DFT results

Task: estimate the r2SCAN+rVV10 result for PtI$_3$ [C2/c].
Answer: cell volume (Z = 8) 1061 Å³

Task: estimate the rev-vdW-DF2 result for ScIrPtSn [I$\bar{4}$m2].
Answer: cell volume V (Z = 2) 138.3 Å³